Fr2Cu3CoF12 (C2/m, monoclinic) by r²SCAN+U → total magnetic moment 2.00 μB per formula unit
Bi4P3Te (Pm, monoclinic) by r²SCAN+rVV10 → total spin moment 0.00 μB/formula unit
MgGa2Se4 (P2/m) by r²SCAN+rVV10 → net magnetic moment 0.00 μB per formula unit
HfTi2VO8 (C222, orthorhombic) by r2SCAN (remark: another spin order may be lower) → net magnetic moment per f.u. 1.00 μB
SrMn6B4 (P-3m1, trigonal) by PBE (remark: another spin order may be lower) → net magnetic moment 11.71 μB/formula unit
ZrVGe (I4/mmm, tetragonal) by r2SCAN → net magnetic moment per f.u. 0.00 μB
Ta4C3 (C2/m, monoclinic) by r2SCAN → total magnetic moment 0.00 μB/formula unit
CsNdSe2 (R-3m, rhombohedral) by r²SCAN+rVV10 (remark: 4f moments left out) → magnetic moment per formula unit 0.00 μB
NbAlAs (P4/nmm, tetragonal) by r2SCAN → total spin moment 0.00 μB per formula unit
MnIr3O8 (R-3m, rhombohedral) by LDA (remark: another spin order may be lower) → magnetic moment 2.32 μB/formula unit
A15 Ta3Sb by r²SCAN+rVV10 → net magnetic moment 0.00 μB/formula unit
Mo3CrC3 (Amm2, orthorhombic) by r2SCAN → total spin moment 0.00 μB per formula unit
LiAuS2 (Cm, monoclinic) by PBE → net magnetic moment 0.00 μB per formula unit
Dy5Se7 (C2/m, monoclinic) by r2SCAN (remark: 4f moments left out) → total magnetic moment per formula unit 0.00 μB
MoReTe4 (P-3m1) by rev-vdW-DF2 → net magnetic moment 0.39 μB/formula unit
AcRh6GaGe3 (P-6m2) by r2SCAN → net moment 0.00 μB/formula unit
TbSCl (P21/c) by r²SCAN+rVV10 (remark: 4f moments left out) → total magnetic moment 0.00 μB/formula unit
Pd2Co5NiGe4 (Fmm2) by r2SCAN (remark: another spin order may be lower) → total spin moment 5.21 μB/formula unit
Co2Ag3Cu3 (Amm2) by PBEsol (remark: another spin order may be lower) → net moment 3.11 μB/formula unit
MgPb2Fe2S5 (R3m, rhombohedral) by optB86b-vdW (remark: another spin order may be lower) → total magnetic moment per formula unit 7.85 μB
CePd3Al6 (P6/mmm) by PBE → magnetic moment 0.68 μB/formula unit
RbTl2UCl6 (R3, rhombohedral) by r²SCAN+U → magnetic moment 3.0 μB per formula unit
CuFeF5 (C2, monoclinic) by r²SCAN+U (remark: the magnetic order is undecided) → net moment 4.00 μB/formula unit
Cu2ZrGa (Fm-3m, cubic) by PBE → total spin moment per formula unit 0.00 μB